* Na₄AgF₅ in Immm: r2SCAN conventional cell volume 255.6 Å³, number of formula units Z 2
* ZrHfCN in I-4m2: mBEEF conventional cell volume 193.6 Å³, number of atoms in the cell 16
* Co₂GeSi in P2₁: LDA conventional cell volume (8 atoms) 87.44 Å³, volume per atom 10.93 Å³
* Sr2PbSnO6 in P4/mmm: r2SCAN conventional cell volume (10 atoms) 144.0 Å³, volume per atom 14.40 Å³
* yttrium hexaboride in Pm-3m: AM05 conventional cell volume (Z = 1) 67.77 Å³
* TlBa2RhNb2O9 in P-3m1: r2SCAN conventional cell volume (15 atoms) 199.7 Å³
* alpha′-Ag3In in Pm-3m: PET-MAD-S 1.6 (machine-learned potential) conventional cell volume 73.76 Å³, number of atoms in the cell 4
* Hf₂ZrTiO₈ in Cm: PET-OMAD-S (machine-learned potential) conventional cell volume (24 atoms) 247.4 Å³
* Y₃CuGa₂Al₃ in P-62m: r2SCAN+rVV10 conventional cell volume 176.2 Å³, number of formula units Z 1
* anatase-type TaNO: r2SCAN conventional cell volume (Z = 4) 157.8 Å³, volume per atom 13.15 Å³
* RbY₂TlSe₄ in P-6m2: rMS-RPBEl conventional cell volume 248.0 Å³, number of atoms in the cell 8
* Fe₄Co in P-3m1: r2SCAN conventional cell volume (10 atoms) 98.78 Å³
* Zn₂SSe in P3m1: r2SCAN conventional cell volume 84.48 Å³, number of atoms in the cell 4, volume per atom 21.12 Å³
* Co₄GeSi in P-6m2: PBEsol conventional cell volume (6 atoms) 64.25 Å³, volume per atom 10.71 Å³
* In₂GaAlP₄ in R3m: PBEsol+D3 conventional cell volume (hexagonal axes) 546.5 Å³, number of formula units Z 3
* YSc₄InN₆ in P-3m1: r2SCAN conventional cell volume 146.3 Å³, number of formula units Z 1